Simulation summary

With r2SCAN, we obtain for Au2CaGeSe2S2 (No. 5) (remark: signs depend on the cell's orientation) a SHG coefficient d16 of -17.1 pm/V, a SHG coefficient d23 of 10.1 pm/V, a SHG coefficient d22 of -5.17 pm/V and a SHG coefficient d14 of 0.80 pm/V. With r2SCAN, we obtain for ZnSiN2 (No. 122) (remark: signs depend on the cell's orientation) a SHG coefficient d14 of 3.10 pm/V. With r2SCAN, we obtain for chalcopyrite AlAgSe2 (No. 122) (remark: signs depend on the cell's orientation) a SHG coefficient d14 of 11.9 pm/V. With r2SCAN, we obtain for Cu3POSe3 (Cm) (remark: signs depend on the cell's orientation) a SHG coefficient d13 of 94.5 pm/V, a SHG coefficient d11 of 57.3 pm/V, a SHG coefficient d32 of 29.3 pm/V, a SHG coefficient d33 of 19.0 pm/V, a SHG coefficient d31 of 18.5 pm/V and a SHG coefficient d12 of -4.14 pm/V. With r2SCAN, we obtain for Y3Lu5O12 (No. 24) (remark: signs depend on the cell's orientation) a SHG coefficient d14 of 0.15 pm/V. Calculations on IrSiS (P21) with r2SCAN (remark: signs depend on the cell's orientation) yield a SHG coefficient d22 of 127 pm/V, a SHG coefficient d16 of 17.7 pm/V, a SHG coefficient d23 of -4.71 pm/V and a SHG coefficient d14 of 1.75 pm/V. Calculations on SrSi7P10 (No. 1) with r2SCAN (remark: signs depend on the cell's orientation) yield a SHG coefficient d14 of -24.0 pm/V, a SHG coefficient d22 of -14.5 pm/V, a SHG coefficient d13 of 10.3 pm/V and a SHG coefficient d16 of 1.18 pm/V. With r2SCAN, we obtain for NbTaSnO6 (No. 8) (remark: signs depend on the cell's orientation) a SHG coefficient d31 of 3.89 pm/V, a SHG coefficient d12 of -2.64 pm/V, a SHG coefficient d33 of 1.17 pm/V, a SHG coefficient d11 of 0.92 pm/V, a SHG coefficient d32 of 0.20 pm/V and a SHG coefficient d13 of 0.15 pm/V. Calculations on ordered Ga0.75Al0.25P (No. 121) with r2SCAN (remark: signs depend on the cell's orientation) yield a SHG coefficient d14 of -34.2 pm/V. Calculations on ZnCaSrP2 (No. 36) with r2SCAN (remark: signs depend on the cell's orientation) yield a SHG coefficient d33 of 5.97 pm/V, a SHG coefficient d32 of 3.72 pm/V and a SHG coefficient d31 of -2.90 pm/V. With r2SCAN, we obtain for Nb4Ag2O11 (No. 9) (remark: signs depend on the cell's orientation) a SHG coefficient d33 of -19.6 pm/V, a SHG coefficient d32 of -2.68 pm/V, a SHG coefficient d12 of -2.34 pm/V, a SHG coefficient d11 of -2.20 pm/V, a SHG coefficient d31 of -1.71 pm/V and a SHG coefficient d13 of -1.35 pm/V. Calculations on Y5AgSe8 (F-43m) with r2SCAN (remark: signs depend on the cell's orientation) yield a SHG coefficient d14 of 9.03 pm/V.